First-principles data

compound & space group & method & remark & result \\
\hline
scheelite SrWO$_{4}$(001) surface & I4$_{1}$/a, #88 & band alignment in G0W0 (on r2SCAN's bands) & - & E$_{vac}$ − E$_{VBM}$ (G0W0, lowest-energy surface) 8.84 eV; electron affinity χ of the lowest-energy surface from G_0W_0 1.80 eV \\
MgHfO$_{3}$(0001) surface & R$\bar{3}$, #148 & band alignment in G0W0 (on r2SCAN's bands) & about 1.4 eV more on a face of like energy & E$_{vac}$ − E$_{VBM}$ (G0W0, lowest-energy surface) 7.42 eV; electron affinity χ of the lowest-energy surface from G_0W_0 -0.20 eV \\
Ba(SCN)$_{2}$(100) surface & C2/c, #15 & band alignment in G0W0 (on r2SCAN's bands) & about 0.4 eV less on a face of like energy & E$_{vac}$ − E$_{VBM}$ (G0W0, lowest-energy surface) 8.33 eV; electron affinity χ of the lowest-energy surface from G_0W_0 1.75 eV \\
LuGa(BO$_{3}$)$_{2}$(10$\bar{1}$4) surface & R$\bar{3}$, #148 & band alignment in G0W0 (on r2SCAN's bands) & - & E$_{vac}$ − E$_{VBM}$ (G0W0, lowest-energy surface) 9.23 eV; surface G0W0 electron affinity 1.27 eV \\